First-principles data

Task: estimate the r2SCAN result for Zr3PtN (Cmcm).
Answer: mean surface energy of the equilibrium shape 1.978 J/m², share of the equilibrium shape on its main form of face 30 %, flatness of the equilibrium shape 1.04, elongation of the equilibrium shape 1.05, sphericity of the equilibrium shape 0.95 and formation energy of a 5 nm particle -1.091 eV per atom

Q: What does r²SCAN+rVV10 give for Bi2AsSe2 (C2/m)?
A: The mean surface energy of the equilibrium shape is 0.47 J/m², the share of the equilibrium shape on its main form of face is 39 %, the flatness of the equilibrium shape is 1.69, the elongation of the equilibrium shape is 1.02, the sphericity of the equilibrium shape is 0.87 and the formation energy of a 5 nm particle is -0.176 eV per atom.